formula	space group	case	theory	remark	result
Al2SiTe	I-42d	-	r²SCAN and r²SCAN+rVV10	signs depend on the cell's orientation	electronic contribution to the Pockels coefficient r63 2.55 pm/V; electronic contribution to the Pockels coefficient r41 2.58 pm/V
Ca₈Ni₃Pt	No. 6	uniaxial strain ∥ [001]: -1.6%	DFT (r2SCAN)	-	V/N 29.1 Å3/atom
Mg4Sn3	Immm	at 1.5 GPa	hybrid DFT (HSE06)	-	DOS within ~0.2 eV of EF 0.312 states/eV per atom
SnCd4Se4Te	R3m	-	hybrid DFT (HSE06)	-	calculated band-gap energy 0.00 eV
C₁₂H₁₂CdN₁₀O₂	No. 14	-	r²SCAN+rVV10	-	hydrostatic pressure coefficient of the energy gap -31.9 meV/GPa; calculated band gap volume deformation potential 0.85 eV; calculated logarithmic volume derivative of the minimum direct bandgap 0.85 eV; bulk modulus 26.8 GPa
Cl₂CsHg	No. 139	-	r²SCAN+rVV10	-	average Bader volume of Cs 35.3 Å³; average Bader volume of Hg 25.6 Å³; average Bader volume of Cl 30.9 Å³
NiPdTi	No. 12	-	DFT (r2SCAN)	-	Ti 3d partial density of states at the Fermi level per eV per Ti atom 0.78; Ni 3d partial density of states at the Fermi level per eV per Ni atom 0.33; Pd 4d partial density of states at the Fermi level per eV per Pd atom 0.12
Sn₂SrZn₂	No. 11	-	DFT (r2SCAN)	-	electronic density of states at the Fermi level N(EF) 0.18 per eV per atom
As₃Fe₂	No. 167	-	DFT (r2SCAN)	-	AFM–PM transition temperature TN 588 K; mean-field critical temperature 813 K; asymptotic Curie temperature 207 K; magnon bandwidth W 505 meV; maximum spin wave speed c_max 58 km/s
C12H12S4	P21/c	-	r²SCAN+D3(BJ)-ATM	-	calculated Eg (direct) 1.631 eV
ordered Si₀.₅Ge₀.₂₅Sn₀.₂₅	No. 156	neutral Ge monovacancy (V(Ge)) (next to 1 Si and 3 Sn), 36 atoms/cell	DFT-LDA	-	calculated electronic gap between occupied and empty levels 0.000 eV
AgSnTb	No. 186	-	DFT (r2SCAN)	-	principal component of the electric field gradient at the silver site 1.69 ×10²¹ V/m²; EFG asymmetry parameter η at the Ag site 0.00; principal component of the electric field gradient at the tin site 6.08 ×10²¹ V/m²; EFG asymmetry parameter η at the Sn site 0.00